r²SCAN+rVV10 predicts that tetragonal Nb$_{5}$Se$_{4}$ (110) on a tetragonal Nb$_{3}$Si$_{2}$ (100) substrate has a work of separation of 2.67 J/m², a shortest distance across of 2.53 Å and a contact potential of 0.21 eV.

r²SCAN+rVV10 predicts that YB-terminated YB$_{2}$ (11$\bar{2}$1) covered by Nb (110) (remark: this method failed its lab check) has a work of separation of 3.68 J/m², a work of adhesion (at most twice the metal's surface energy) of 3.68 J/m² and a contact angle of 61 degrees.

r²SCAN+rVV10 predicts that cubic Mg$_{2}$Sn (111) on a cubic CsBr (110) substrate has a work of separation of 0.419 J/m², a shortest distance across of 2.67 Å and an interface dipole of 1.41 eV.

r²SCAN+rVV10 predicts that C2/m Sr2Ru3O10(100) on P42/mnm GeO2(110) (remark: this method failed a lab check: work of separation) has a work of separation of 0.547 J/m².

r²SCAN+rVV10 gives C2/c Y2SiO5(10-1) on P63/mmc InGaO3(10-10) a work of separation of 1.21 J/m², a shortest distance across of 1.88 Å and an interface dipole of 1.01 eV.

r²SCAN+rVV10 predicts that cubic RuSi (110) on a rhombohedral RbDyS$_{2}$ (10$\bar{1}$1) substrate has a work of separation of 1.03 J/m², a shortest distance across of 2.16 Å and an interface dipole of 2.82 eV.

r²SCAN+rVV10 predicts that cubic CaO (100) on an orthorhombic Bi$_{2}$TeO$_{6}$ (010) substrate has a work of separation of 1.23 J/m², a shortest distance across of 2.24 Å and an interface dipole of -3.01 eV.

r²SCAN+rVV10 predicts that HfO$_{2}$ (010) [Pbca] on a hexagonal YCuO$_{2}$ (10$\bar{1}$0) substrate has a work of separation of 2.26 J/m², a shortest distance across of 1.87 Å and an interface dipole of 1.27 eV.